8H hexagonal perovskite LiBa4Ta3O12; revPBE; energy of formation: -2.8 eV/atom